Simulation summary

[r²SCAN+rVV10] cubic tricesium hexafluoroaluminate: unit-cell volume (Z = 4) = 776.0 Å³, volume per atom = 19.40 Å³
[HSE06] Ta2CSb (P63/mmc): volume of the conventional unit cell (Z = 2) = 125.0 Å³
[MACE-MPA-0+D3(BJ) (machine-learned potential)] trimagnesium diantimonide (Mg3Sb2) (P-3m1): cell volume (Z = 1) = 128.0 Å³, volume per atom = 25.60 Å³
[PET-MAD-S 1.6+D3(BJ) (machine-learned potential)] HfSTe (P2/m): unit-cell volume = 158.6 Å³, number of formula units Z = 2, volume per atom = 26.43 Å³
[r2SCAN] L12 vanadium trialuminide (Pm-3m): conventional cell volume (Z = 1) = 60.28 Å³
[r2SCAN] V2Co2RhPt (Pm): cell volume V = 74.82 Å³, number of formula units Z = 1
[r2SCAN] SrPb4Se2S3 (Immm): cell volume (20 atoms) = 561.3 Å³
[r2SCAN] Li7AgCo8C32O32 (R3m): unit cell volume (hexagonal axes, Z = 3) = 4133 Å³
[r²SCAN+rVV10] Rh2ZrTe4 (C2/m): unit cell volume = 342.7 Å³, number of formula units Z = 2
[PBE] CoNi3SiGe3 (Pm): unit cell volume = 106.2 Å³, number of formula units Z = 1
[PBEsol] Ta8Nb2MnMo (I4/mmm): unit cell volume (24 atoms) = 403.5 Å³, volume per atom = 16.81 Å³
[HSE06] ordered Mg0.5Zn0.5S (P3m1): unit cell volume = 85.21 Å³, number of atoms in the cell = 4
[PET-MAD-S 1.6 (machine-learned potential)] CsKAgInCl6 (P4/nmm): unit-cell volume (20 atoms) = 568.8 Å³
[r2SCAN] Zr4Al3 (P6/mmm): cell volume (7 atoms) = 138.2 Å³
[TM] MgLa2 (Cmcm): volume of the conventional unit cell = 392.4 Å³, number of formula units Z = 4
[HISS] La2Ru2SiGe (Imma): volume of the conventional unit cell = 524.9 Å³, number of formula units Z = 4, volume per atom = 21.87 Å³